r2SCAN with HSE06 band edges predicts that interstitial O in monoclinic W3ZrFr2O12 (C2) (growth conditions giving the lowest defect formation energy) has a formation energy with Fermi level in mid gap of 2.37 eV.

r2SCAN with HSE06 band edges gives Sm on Cu's site in KCuZrSe3 (Cmcm) (in the growth that favours it most) (remark: further charges may be stable) a formation energy with Fermi level in mid gap of 2.43 eV.

r2SCAN with HSE06 band edges predicts that Sb vacancy in NbSbO4 (Pna21) (in the growth that favours it most) (remark: further charges may be stable) has a formation energy with Fermi level in mid gap of 1.36 eV.

r2SCAN with HSE06 band edges gives Mg-site Zn in tetragonal MgK2H4 (I4/mmm) (at the chemical potentials of the host's decomposition phases) a formation energy with Fermi level in mid gap of 1.47 eV.

r2SCAN with HSE06 band edges gives Cu-site Zn in tetragonal GaMg2CuSe4 (I-42m) (growth conditions giving the lowest defect formation energy) (remark: further charges may be stable) a formation energy with Fermi level in mid gap of 0.13 eV.

r2SCAN with HSE06 band edges predicts that Sb on Ge's site in Ge7Si9 (Pm) (site 1a at 0.63 0 0.63, in the growth that favours it most) (remark: further charges may be stable) has a formation energy with Fermi level in mid gap of 0.74 eV.

r2SCAN with HSE06 band edges predicts that Zn vacancy in Zn2SeS (P3m1) (site 1a at 0 0 0, in the growth that favours it most) has a formation energy with Fermi level in mid gap of 0.90 eV.

r2SCAN with HSE06 band edges predicts that an Al-on-Cu antisite in tetragonal AlCu2BS4 (I-4) (Wyckoff position 2a at (0, 0, 0), chemical potentials most favourable to the defect) (remark: further charges may be stable) has a formation energy with Fermi level in mid gap of 3.25 eV.

r2SCAN+rVV10 with HSE06 band edges gives Ag-site Gd in rhombohedral Ag3K3As2 (R-3m) (growth conditions giving the lowest defect formation energy) a formation energy with Fermi level in mid gap of 3.26 eV.

r2SCAN+rVV10 with HSE06 band edges gives Se-site F in CdI2-type ZrSe2 (growth conditions giving the lowest defect formation energy) (remark: further charges may be stable) a formation energy with Fermi level in mid gap of 0.58 eV.

r2SCAN with HSE06 band edges gives O-site F in monoclinic Sc2BaSi3O10 (P21/m) (Wyckoff 4f, x = 0.15, y = 0.61, z = 0.49, most favourable chemical potentials for this defect) (remark: further charges may be stable) a formation energy with Fermi level in mid gap of 0.18 eV.

r2SCAN with HSE06 band edges predicts that Be on B's site in cristobalite-type BPO4 (I-4) (in the growth that favours it most) (remark: further charges may be stable) has a formation energy with Fermi level in mid gap of -0.75 eV.